Simulation summary

Tl3TaS2 (R3m), (0001) surface by r2SCAN+rVV10 -> E_surf 0.37 J/m2
AgBSe2 (C2/c, monoclinic), hole carriers by HSE06 + spin-orbit coupling -> Seebeck coefficient S at T = 900 K and doping concentration 1e+18 cm⁻³ 667 uV/K, Seebeck coefficient S at T = 900 K and doping concentration 1e+19 cm⁻³ 469 uV/K, Seebeck coefficient S at T = 900 K and doping concentration 1e+20 cm⁻³ 273 uV/K, Seebeck coefficient S at T = 900 K and doping concentration 1e+21 cm⁻³ 98 uV/K
C22H12S4 (P-1, triclinic) by HSE06+D3(BJ) -> calculated E_g 2.26 eV
Y6NiBr10 (P-1, triclinic) by r2SCAN+rVV10 -> calculated E_g (direct) 0.65 eV
amorphous Ge11As40Te49 (at.%) by r2SCAN+rVV10 (remark: a learned potential made the glass) -> constant-volume specific heat (harmonic approximation, 100 K) 0.187 J/g·K, constant-volume specific heat (harmonic approximation, 150 K) 0.216 J/g·K, constant-volume specific heat (harmonic approximation, 200 K) 0.229 J/g·K, constant-volume specific heat (harmonic approximation, 250 K) 0.235 J/g·K, constant-volume specific heat (harmonic approximation, 300 K) 0.239 J/g·K, constant-volume specific heat (harmonic approximation, 400 K) 0.243 J/g·K
AgCuZrTe3 (C2/m, monoclinic) by r2SCAN + spin-orbit coupling (remark: The undoped crystal's own electrons and holes change the coefficient by 10 μV/K or more up to 10¹⁸ per cm³ at 300 K, up to 10¹⁹ at 600 K and up to 10²⁰ at 900 K, and the second set's often at heavier doping and lower temperature too. Those values hang on the gap, and on giving electrons and holes the same relaxation time. r2SCAN usually makes a gap too narrow. HSE06 gives these bands a gap of 0.54 eV) -> intrinsic Seebeck coefficient at 300 K 105 uV/K, intrinsic Seebeck coefficient at 600 K 34 uV/K, intrinsic Seebeck coefficient at 900 K 24 uV/K
Ba2CdTe3 (Pnma, orthorhombic) by r2SCAN+rVV10 shifted to the HSE06 gap -> calculated absorption onset relative to the band gap 0.21 eV, lowest photon energy with direct absorption coefficient α_dir ≥ 10 μm⁻¹ 2.93 eV, α_direct at λ = 589 nm 0.00 per μm, theoretical maximum power conversion efficiency of a 0.5 μm thick solar cell from direct absorption 13.5 %
U2Co3Al (P6_3/mmc, hexagonal) by DFT (r2SCAN) -> number of 6d electrons per uranium atom in filled states 3.2, DOS-weighted average of E − E_F over occupied U 6d states -2.84 eV, number of 5f electrons per uranium atom in filled states 2.9, DOS-weighted average of E − E_F over occupied U 5f states -1.12 eV, number of 3d electrons per cobalt atom in filled states 7.8, DOS-weighted average of E − E_F over occupied Co 3d states -1.94 eV
TiWSi(112) (Pnma, orthorhombic) by DFT (r2SCAN) -> E_surf 2.58 J/m2
Na4GaRh3S8 (R-3m, rhombohedral) by DFT (r2SCAN) -> band center ε_3p − E_VBM of occupied S states -2.94 eV
Rb2CeSb2O6 (C2/m, monoclinic) by r2SCAN + spin-orbit coupling -> valence-band spin splitting 0.00 meV, valence-band spin-splitting strength α_v 0.00 eV Å, spin splitting Δ_CB 0.00 meV, spin-splitting coefficient α for conduction electrons 0.00 eV Å
ZrNiSi (Pnma) by HSE06 + spin-orbit coupling -> S_a (undoped, 300 K) 18 uV/K, S_a (undoped, 600 K) 24 uV/K, S_a (undoped, 900 K) 9 uV/K, Seebeck coefficient S_b of the undoped material at 300 K -32 uV/K, Seebeck coefficient S_b of the undoped material at 600 K -35 uV/K, Seebeck coefficient S_b of the undoped material at 900 K -28 uV/K
ZrTaNb6 (Amm2, orthorhombic) by DFT (r2SCAN) -> mean atomic volume 18.6 Å3/atom
Mg6ZnMnO8 (P4/mmm, tetragonal) by r2SCAN+U -> m_e* 0.37 mₑ
PtGeSe4 (C2/m, monoclinic), hole carriers by r2SCAN + spin-orbit coupling (remark: The undoped crystal's own electrons and holes change the coefficient by 10 μV/K or more up to 10¹⁸ per cm³ at 600 K and up to 10¹⁹ at 900 K, and the second set's often at heavier doping and lower temperature too. Those values hang on the gap, and on giving electrons and holes the same relaxation time. r2SCAN usually makes a gap too narrow. HSE06 gives these bands a gap of 0.94 eV) -> maximum power factor per unit relaxation time (PF/τ) at 300 K 5.5 ×10¹⁰ W/(m K² s), maximum power factor per unit relaxation time (PF/τ) at 600 K 14 ×10¹⁰ W/(m K² s), maximum power factor per unit relaxation time (PF/τ) at 900 K 26 ×10¹⁰ W/(m K² s)
Hf2CoCuGe2 (P2_1/m, monoclinic), wavelength: 633, thickness: 10 by r2SCAN, for the best-conducting or the mean polarisation (remark: above a zero of ε1 at 0.19 eV that is too damped to count) -> lowest plasmon resonance energy (max-conductivity or avg. polarization) 18.68 eV